Computed values

ZnHgSSe [P3m1], at 0.5 GPa | GLLB-SC | directionally averaged hole effective mass (harmonic mean) 0.214 m_e
sinoite (disilicon dinitride oxide), +2% [010] uniaxial strain | PBE | static dielectric constant κ 6.3; vs measured: unstrained Si2N2O (orthorhombic, Cmc21): static permittivity 6.1 (ceramic, sintered with Li2O additive)
YMg3 [Pm-3m] | PBE | atomisation energy per atom 2.24 eV atom⁻¹
K4Li3Be3(BF4)F12 [P-43n] | HSE06 | calculated bandgap 9.12 eV